Calculated properties

| Formula | Space group | Theory | Remark | Ratio of bulk modulus to shear modulus | Longitudinal sound velocity [km/s] | Transverse wave speed c_T [km/s] | Mean sound velocity v_m [km/s] | θ_D [K] | Lower limit of lattice thermal conductivity [W/mK] |
|---|---|---|---|---|---|---|---|---|---|
| Hf6In2Pt | P-62m, hexagonal | DFT (r2SCAN) | metallic, and in good metals electrons carry most of the heat | 1.97 | 4.04 | 2.22 | 2.48 | 265 | 0.61 |
| Au2Ba8PdPt | P2/m, monoclinic | DFT (r2SCAN) | metallic, and in good metals electrons carry most of the heat | 2.58 | 2.38 | 1.20 | 1.35 | 111 | 0.21 |